DFT results

Task: estimate the r²SCAN result for ordered Hg₀.₂₅Zn₀.₇₅S in P3m1, trigonal.
Answer: volume of the unit cell 336.6 Å³ and number of atoms in the cell 16

Q: What does r²SCAN give for Co1 Pd4 Zn1 in P4/mmm, tetragonal (remark: doubtful: the cell isn't fully relaxed)?
A: The volume of the unit cell (6 atoms) is 84.51 Å³.